Simulation summary

layered hexagonal scandium mononitride by rev-vdW-DF2 => cell volume (Z = 2) 53.54 Å³, volume per atom 13.39 Å³
W3GaC2 (P63/mmc) by HSE06 => unit-cell volume (12 atoms) 147.5 Å³
FeCo11 (P-3m1) by r2SCAN => conventional cell volume 131.0 Å³, number of atoms in the cell 12
Os4PbB4 (P4_2/n) by PBE => cell volume V 234.0 Å³, number of atoms in the cell 18
SnGe3Se4 (Pm) by rev-vdW-DF2 => conventional cell volume (8 atoms) 196.3 Å³
D023 ZrAl3 (I4/mmm) by EAM (force field) => cell volume 295.6 Å³, number of atoms in the cell 16
double perovskite barium gadolinium tantalum oxide (I4/m) by r2SCAN => unit-cell volume 307.4 Å³, number of formula units Z 2
Hf3S4Se2 (P3m1) by PBE+D3(BJ) => conventional cell volume (9 atoms) 201.9 Å³
V8W (I4/mmm) by HSEsol => cell volume V (18 atoms) 234.5 Å³
RuRhZnSn (F-43m) by r2SCAN => unit cell volume (Z = 4) 237.8 Å³
Ba2MoAgO6 (C2/m) by r2SCAN => unit cell volume (Z = 2) 288.6 Å³
low-pressure magnesium boronitride by r²SCANh => volume of the unit cell 172.2 Å³, number of formula units Z 2
Ti4Sn2CO (P-3m1) by r2SCAN => unit cell volume 118.2 Å³, number of formula units Z 1
CrCo5Ga4 (P4/mmm) by PBEsol => volume of the conventional unit cell (10 atoms) 114.1 Å³
M'-yttrium orthotantalate (P2/c) by PBE => cell volume V 151.2 Å³, number of formula units Z 2
In2Ga3P4As (R3m) by PBEsol => conventional cell volume (hexagonal axes) 680.4 Å³, number of formula units Z 3, volume per atom 22.68 Å³